Calculated properties

CaVSeO6 [P-31c, #163] | DFT (r2SCAN) | size of the V NMR quadrupolar coupling C_Q: 9.37 MHz | highest nuclear quadrupole resonance frequency of vanadium: 1.98 MHz | principal component of the electric field gradient at the selenium site: -1.20 ×10²¹ V/m² | Se-site field-gradient asymmetry parameter: 0.75 | principal component of the electric field gradient at the oxygen site: 12.5 ×10²¹ V/m² | O-site field-gradient asymmetry parameter: 0.35
Y9Mg4Co [P63/mmc, #194] | DFT (r2SCAN) | width of the photon-energy interval showing hyperbolic behaviour: 0.00 eV | CIELAB chroma: 1 | lightness L*: 79.4 | a* (+ red, − green): 0.00 | b* value: 1 | minimum plasma energy over polarizations: 1.16 eV